Computed values

Calculations on the cadmium mercury sulfide Cd3HgS4 (Cmmm) with DFT (PBEsol) yield a volume of the unit cell of 323.6 Å³ and a number of formula units Z of 2.
Calculations on t-zirconium(IV) oxide with revPBE yield a volume of the unit cell (6 atoms) of 70.66 Å³.
Calculations on Pb4PtS4Se (R-3m) with rev-vdW-DF2 yield a volume of the unit cell (hexagonal axes, 30 atoms) of 759.1 Å³.
With r2SCAN meta-GGA, we obtain for the lanthanum manganese hydride La2MnH6 (Fm-3m) a volume of the unit cell (Z = 4) of 398.5 Å³.
Calculations on Sn3SSeTe (P3m1) with r2SCAN meta-GGA yield a volume of the unit cell of 170.2 Å³ and a number of atoms in the cell of 6.
Calculations on Sr2H3F (Pn-3m) with DFT (PBEsol) yield a volume of the unit cell (Z = 2) of 192.9 Å³.
Calculations on chalcopyrite BeSnP2 with HSE06 hybrid DFT yield a volume of the unit cell (Z = 4) of 315.2 Å³.
Calculations on SrTaNO2 (P4mm) with HSE06 hybrid DFT yield a volume of the unit cell (Z = 1) of 67.36 Å³.